Calculated properties

crystal	theory	remark	ΔE_form [eV atom⁻¹]
Si-La-Sr-Ti-O glass (cation ratio Si:La:Sr:Ti = 46:26:18:10)	r²SCAN	a learned potential made the glass	-3.270
Si₃₄.₆Sc₃O₃₉.₉N₂₂.₅ glass	r²SCAN	a learned potential made the glass	-2.184
silicon-arsenic-sulfur glass (19 at.% Si, 22 at.% As and 59 at.% S)	r2SCAN+D3	a learned potential made the glass	-0.403
Si-La-Ta-O glass (cation ratio Si:La:Ta = 57:23:20)	r²SCAN	a learned potential made the glass	-3.109